formula	space group	system	method	result
tetragonal Pa₂NiBi₄	P4̄m2	-	r2SCAN+rVV10	(ρλ)_max (worst transport axis) 128 ×10⁻¹⁶ Ω m²
film of orthorhombic BaTiO₃(100) on orthorhombic FeP₂(101)	-	-	r2SCAN+rVV10	minimum distance across the interface d_min 1.68 Å
hexagonal Nd₃Co₁₃B₂	P6/mmm	-	DFT-r2SCAN	V_zz(B) -0.40 ×10²¹ V/m²; η_Q(B) 0.00; B NQCC (absolute value) 0.391 MHz; B NQR frequency ν_NQR (highest line) 0.195 MHz
hexagonal Hf₂SnP	P6₃/mmc	-	DFT-r2SCAN	volume 20.5 Å^3/atom
PbInI2Cl	Cmcm	-	r2SCAN+rVV10	occupation n_6s per Pb atom 2.0; normalized first moment of the occupied Pb 6s projected density of states about the VBM -7.11 eV; occupation n_6p per Pb atom 1.5; occupation n_5s per In atom 2.0; normalized first moment of the occupied In 5s projected density of states about the VBM -2.41 eV; occupation n_5p per In atom 0.9
Ba2Au3Zn4Sn	P-4m2	-	DFT-r2SCAN	DOS at E_F with SOC 0.51 per eV per atom
triclinic ZnFePO₅	P1̄	-	PBEsol+DMFT	maximum PM-phase persistent d-shell moment 4.707 μ_B; maximum instantaneous local moment of a d shell 4.734 μ_B
tetragonal CuSO₄ (cupric sulfate)	P4̄2c	(101) facet, 11.8 Å film	DFT-PBEsol	average nearest-neighbour interatomic distance 1.563 Å; geometric slab thickness excluding atomic radii 10.12 Å; shortest interatomic distance d_min 1.429 Å
NaZnAsO4	I-4	-2% uniaxial strain along [100]	SevenNet-l3i5 (machine-learned potential)	total energy per atom referenced to zero strain 0.703 meV/atom; uniaxial stress σ (positive in tension) -0.725 GPa
monoclinic HfNbSe₂Te₂	Cm	-	HSE06+D3(BJ)	electronic DOS in a window of about ±0.2 eV centered on the Fermi energy 0.391 states/eV per atom
monoclinic Na₂BaHfF₈	P2/m	-	DFT-r2SCAN	average electron effective mass 0.74 m_0
orthorhombic Rb₂VBr₆	Immm	-	r2SCAN+U+rVV10	ratio of bulk to shear moduli (K/G) 2.35; longitudinal sound velocity 2.59 km s⁻¹; transverse acoustic velocity 1.35 km s⁻¹; average sound speed v_avg 1.51 km s⁻¹; Debye temperature T_D 143 K; κ_min 0.30 W/m-K
Sc2CF2	R-3m	-	r2SCAN+rVV10	lattice vibrational free energy at 50 K 61 meV/atom; lattice vibrational free energy at 100 K 61 meV/atom; lattice vibrational free energy at 200 K 53 meV/atom; lattice vibrational free energy at 298 K 38 meV/atom; lattice vibrational free energy at 600 K -46 meV/atom; lattice vibrational free energy at 1000 K -215 meV/atom
monoclinic Y₃Cu₃Si	C2/m	-	DFT-r2SCAN	unscreened free-electron (Drude) plasma energy 2.73 eV; smallest principal value of unscreened ħω_p 1.89 eV; ħω of the lowest plasmon 13.66 eV; plasmonic figure of merit −ε′/ε″ at 633 nm 0.32; opaque-surface solar absorptance α_sol 43 %; VLT (10 nm film) 37 %
tetragonal Cs₃Pa₂Se₅F₂	I4/mmm	-	r2SCAN+rVV10	occupation n_5p per Cs atom 6.0; E_F-referenced center of mass of the occupied Cs 5p partial DOS -9.30 eV; occupation n_6d per Pa atom 2.0; E_F-referenced center of mass of the occupied Pa 6d partial DOS -3.73 eV; occupation n_5f per Pa atom 1.7; E_F-referenced center of mass of the occupied Pa 5f partial DOS -1.83 eV
monoclinic NaCrSi₂O₆	C2/c	-	vdW-DF3-opt2	second-order elastic constant C33 275 GPa; second-order elastic constant C44 66.4 GPa; second-order elastic constant C66 96.8 GPa